Simulation summary

We ran DFT (r2SCAN) on NbIr5Al4 (P4/mmm) and found that its field gradient's asymmetry (Nb) is 0.00.
When ScInO3(0001) surface (R-3) (top layer In, then 3 O, from the bulk band edges) is calculated with DFT (r2SCAN), the surface ionization energy is 6.4 eV.
When SnCO3 (Pnma) is calculated with DFT (r2SCAN), the r2SCAN gap without the coupling is 4.05 eV.
We ran DFT (r2SCAN) on La3VN5 (I4/mcm) and found that its states at the Fermi level is 0.38 per eV per atom.
We ran r²SCAN with HSE06 band edges on a substitutional S impurity at the F site (S_F) in rhombohedral YOF (defect formation energy minimized over growth conditions) (remark: further charges may be stable) and found that its formation energy with Fermi level in mid gap is 2.52 eV.
We ran r²SCAN+rVV10 on Pm-3m Ba3SnO(100) on P4/mbm Nb3Si2(100) and found that its work of separation is 1.90 J/m², its shortest distance across is 2.73 Å and its contact potential is -0.401 eV.
We ran DFT (r2SCAN) on NaLiAs2S4 (P1) and found that its energy above hull is 6 meV/atom, its cohesive energy is 3.23 eV/atom and its density is 2.92 g/cm³.
When Ag2BrF2 (Immm) is calculated with DFT (r2SCAN), the mean Bader basin volume (Ag) is 18.1 Å³, the mean Bader basin volume (Br) is 32.7 Å³ and the mean Bader basin volume (F) is 14.4 Å³.
When Y2B3C2 (Cmmm) is calculated with DFT (r2SCAN), the surface energy of the lowest termination of the easiest face is 1.31 J/m² and the work function of the lowest termination of the easiest face is 2.87 eV.
We ran HSE06 with spin–orbit coupling on electrons in LaGaTeO6 (P-31c) and found that its highest power factor over relaxation time (300 K) is 2.8 ×10¹⁰ W/(m K² s), its highest power factor over relaxation time (600 K) is 8.3 ×10¹⁰ W/(m K² s) and its highest power factor over relaxation time (900 K) is 14 ×10¹⁰ W/(m K² s).
When an Al-on-P antisite defect (Al_P) in Ca3Al2P4 (C2/c) (8f site, fractional coordinates 0.11, 0.33, 0.48) is calculated with r²SCAN with HSE06 band edges (remark: further charges may be stable), the transition level above valence band (+4/+3) is 0.18 eV, the transition level below conduction band (+4/+3) is 1.74 eV, the transition level above valence band (+3/+1) is 0.46 eV, the transition level below conduction band (+3/+1) is 1.47 eV, the transition level above valence band (+1/0) is 0.58 eV and the transition level below conduction band (+1/0) is 1.35 eV.
We ran vdW-DF3-opt2 on KCa2TaO5 (Immm) and found that its lowest optical phonon at the zone centre (negative if imaginary) is 100.5 cm⁻¹.